Ag2ZnCd in I-4m2, #119
functional: optB88-vdW
unit-cell volume (8 atoms): 145.2 Å³

RbMnSb in P4/nmm
functional: DFT (LDA)
remark: not the ground state
cell volume V: 174.6 Å³
number of formula units Z: 2